DFT results

Within rVV10, NbBSe [#166] (+0.75% uniaxial strain parallel to [1-100]) is found to have a lowest optical phonon frequency at Γ (imaginary shown as negative) of 97.21 1/cm.

Within DFT-HSE06, HfPdAl2 [#123] (with the lattice vectors of HfPdGa2) is found to have a lowest optical phonon frequency at Γ (imaginary shown as negative) of 109.5 1/cm.